| formula | theory | remark | calculated band gap of the slab [eV] |
|---|---|---|---|
| a-SiO$_{2}$/largely crystalline HfO$_{2}$ with a mixed DyO_x–YO_x layer (75% Dy, 25% Y) | r²SCAN with HSE06's opening | a learned potential made the glass; 4f levels left out | 4.976 |